Calculated properties

Task: estimate the DFT (r2SCAN) result for Y2ScP3 (P-3m1, No. 164).
Answer: worst-axis resistivity scaling figure of merit ρ_0 × λ 74.4 ×10⁻¹⁶ Ω m²

Q: What does DFT (r2SCAN) give for BaCo4Ge6 (I-42m, No. 121)?
A: The elastic modulus c11 is 229 GPa, the elastic modulus c12 is 48.3 GPa, the elastic modulus c13 is 67.6 GPa, the elastic modulus c33 is 260 GPa, the elastic modulus c44 is 78.4 GPa and the elastic modulus c66 is 11.6 GPa.

Q: What does DFT (r2SCAN) give for MgZnPtO4 (Imma, No. 74)?
A: The dimensionless Fröhlich coupling strength for electrons is 1.13, the electron polaron binding energy is 63 meV, the conduction-band polaron mass is 0.59 m0, the hole Fröhlich parameter α_h is 2.15, the stabilisation energy of the hole polaron is 123 meV and the polaron-renormalized hole effective mass is 2.7 m0.

Q: What does hybrid DFT (HSE06) give for Mg3Pd4Pb2 (P-3m1, No. 164)?
A: The E_f is -0.6 eV/atom.

Q: What does DFT (r2SCAN) give for a (001) slab of thorium nitride chloride (ThNCl) (P4/nmm, No. 129)?
A: The surface ionisation energy is 6.1 eV.

Task: estimate the hybrid DFT (HSE06) result for Pt2Ga2O7 (C2/m, No. 12).
Answer: theoretical E_g 3.5 eV

Q: What does hybrid DFT (HSE06) give for Pb4Ga4GeS12 (P-421c)?
A: The E_f is -0.7 eV/atom.

Q: What does r²SCAN+SOC give for negative charge carriers (e⁻) in CaTi(BO3)2 (R-3, No. 148) (remark: The electrons are so heavy that they may hop rather than move in bands, which the calculation assumes)?
A: The 600 K Seebeck coefficient when doped to 1e+18 carriers per cubic centimeter is -884 uV/K, the 600 K Seebeck coefficient when doped to 1e+19 carriers per cubic centimeter is -686 uV/K, the 600 K Seebeck coefficient when doped to 1e+20 carriers per cubic centimeter is -487 uV/K and the 600 K Seebeck coefficient when doped to 1e+21 carriers per cubic centimeter is -289 uV/K.